[r²SCAN with spin–orbit coupling] SrVO2(PO4) (P21/c, No. 14), holes in the valence band: Seebeck coefficient at 900 K and a carrier concentration of 1e+18 cm⁻³ = 804 uV/K, Seebeck coefficient at 900 K and a carrier concentration of 1e+19 cm⁻³ = 606 uV/K, Seebeck coefficient at 900 K and a carrier concentration of 1e+20 cm⁻³ = 408 uV/K, Seebeck coefficient at 900 K and a carrier concentration of 1e+21 cm⁻³ = 213 uV/K